Simulation summary

AgCuHgSe2SnTe2 in #5 / PBEsol / cell volume V (16 atoms): 453.3 Å³
PtS5SeSn2 in #156 / r2SCAN+rVV10 / unit-cell volume (Z = 1): 198.3 Å³ / volume per atom: 22.03 Å³
Cu2Sc in #139 / PET-MAD-S 1.6 (machine-learned potential) / unit cell volume (Z = 2): 89.52 Å³
Pb2SeTe in #129 / GFN1-xTB (tight binding) / volume of the unit cell: 225.0 Å³ / number of atoms in the cell: 8
AlAs4Ga3 in #115 / GFN1-xTB (tight binding) / cell volume V (8 atoms): 187.3 Å³
CdMgSe3TeZn2 in #8 / PBEsol / volume of the conventional unit cell (16 atoms): 416.9 Å³ / volume per atom: 26.06 Å³
Bi2Mo2O9 in #14 / r2SCAN+rVV10 / cell volume: 1510 Å³ / number of formula units Z: 8
Bi2CsNaO12Ti4 in #38 / HSE06 / conventional cell volume: 565.2 Å³ / number of formula units Z: 2
IrMn4Pt3Sn4 in #215 / r2SCAN / conventional cell volume: 237.6 Å³ / number of atoms in the cell: 12 / volume per atom: 19.80 Å³
O8Se3Te in #40 / r2SCAN+D4 / unit cell volume: 721.2 Å³ / number of atoms in the cell: 48
HfTiGe2O8 in Pmmm / PBEsol / conventional cell volume (12 atoms): 125.7 Å³
Ag2O2Pt in #164 / r2SCAN / cell volume V: 74.60 Å³ / number of formula units Z: 1
Cl8HfZr in #3 / LDA / cell volume V: 248.3 Å³ / number of atoms in the cell: 10
Ag2Ba2F2SeTe in #99 / HSE06 / unit cell volume (Z = 1): 191.6 Å³
K2NiF4-type O4Sr2Ti / PBEsol / unit-cell volume: 187.4 Å³ / number of formula units Z: 2 / volume per atom: 13.38 Å³
NSnSr in #129 / HSE12s / unit cell volume: 125.0 Å³ / number of formula units Z: 2
CdMg3P3Rb in #25 / mBEEF / conventional cell volume (8 atoms): 196.9 Å³ / volume per atom: 24.62 Å³
Po2SeSr3 in #164 / r2SCAN+rVV10 / volume of the unit cell (Z = 1): 217.5 Å³
Mo2N5Y in #90 / r2SCAN / cell volume (Z = 4): 517.8 Å³
Ag2GaGeSr in #44 / HISS / conventional cell volume (10 atoms): 220.2 Å³
RbHgCl3 in Pnma / r2SCAN+rVV10 / conventional cell volume: 638.4 Å³ / number of atoms in the cell: 20 / volume per atom: 31.92 Å³
HKS in #160 / MACE-MPA-0 (machine-learned potential) / unit-cell volume (hexagonal axes, 9 atoms): 222.7 Å³ / volume per atom: 24.74 Å³
GaN4Y3 in #65 / CHGNet 0.3.0 (machine-learned potential) / unit cell volume: 219.9 Å³ / number of formula units Z: 2
CaCrF6 in #148 / PBEsol (remark: doubtful) / unit cell volume (hexagonal axes): 378.7 Å³ / number of atoms in the cell: 24 / volume per atom: 15.78 Å³
Ca2GaTe4 in #11 / r2SCAN / cell volume V (14 atoms): 438.5 Å³
hexagonal CoS / HSE06 / volume of the conventional unit cell (Z = 2): 48.93 Å³
AuN4PdRe2 in #164 / r2SCAN / cell volume V: 91.36 Å³ / number of atoms in the cell: 8
Cr2Cu5O10 in #2 / r2SCAN+U / unit cell volume: 201.4 Å³ / number of atoms in the cell: 17
Os3RuSi2Ti2 in #224 / MS-PBEl / unit cell volume: 215.3 Å³ / number of formula units Z: 2 / volume per atom: 13.46 Å³
O4Ti3 in #62 / r2SCAN / conventional cell volume (28 atoms): 257.9 Å³ / volume per atom: 9.210 Å³
fcc Ti / PET-OMat-S (machine-learned potential) / cell volume (4 atoms): 68.94 Å³ / volume per atom: 17.23 Å³
CuO7Rb4Si2 in #2 / r2SCAN / unit cell volume (14 atoms): 259.1 Å³